{"compound": "La2MnO6Zn", "space_group": "R-3, No. 148", "method": "HSE06", "calculated band gap [eV]": 3.59}